MgPdZn6 (C2/m) by r²SCAN -> energy above hull 108 meV/atom, cohesive energy 1.99 eV/atom, states at Fermi level 0.24 per eV per atom, unenhanced Sommerfeld coefficient 4.56 mJ/(mol K²), density 7.12 g/cm³
PaFeAsN (P4/nmm) by r²SCAN -> energy above hull 0.0 meV/atom, cohesive energy 5.94 eV/atom, states at Fermi level 0.20 per eV per atom, unenhanced Sommerfeld coefficient 1.92 mJ/(mol K²), density 9.84 g/cm³, formation energy with spin-orbit coupling -1.276 eV/atom
Hf2RuAu (P4/mmm) by r²SCAN -> energy above hull 101 meV/atom, cohesive energy 6.23 eV/atom, states at Fermi level 0.61 per eV per atom, unenhanced Sommerfeld coefficient 5.72 mJ/(mol K²), density 14.96 g/cm³, formation energy with spin-orbit coupling -0.645 eV/atom
Mg7PdIn2 (C2/c) by r²SCAN -> energy above hull 26 meV/atom, cohesive energy 2.32 eV/atom, states at Fermi level 0.35 per eV per atom, unenhanced Sommerfeld coefficient 8.2 mJ/(mol K²), density 3.88 g/cm³
Ca2FeRhSn4 (Amm2) by r²SCAN -> energy above hull 101 meV/atom, cohesive energy 3.87 eV/atom, states at Fermi level 0.36 per eV per atom, unenhanced Sommerfeld coefficient 6.72 mJ/(mol K²), density 6.59 g/cm³, formation energy with spin-orbit coupling -0.452 eV/atom
TbRh4B4 (P42/nmc) by r²SCAN -> energy above hull 17 meV/atom, states at Fermi level 0.48 per eV per atom, unenhanced Sommerfeld coefficient 10.17 mJ/(mol K²), density 9.74 g/cm³
Sr2Ca3As3 (P63/mcm) by r2SCAN+rVV10 -> energy above hull 18 meV/atom, cohesive energy 3.76 eV/atom, states at Fermi level 0.09 per eV per atom, unenhanced Sommerfeld coefficient 1.68 mJ/(mol K²), density 3.77 g/cm³
Sc3Ge4 (Cmcm) by r²SCAN -> energy above hull 26 meV/atom, cohesive energy 4.68 eV/atom, states at Fermi level 0.30 per eV per atom, unenhanced Sommerfeld coefficient 4.90 mJ/(mol K²), density 5.32 g/cm³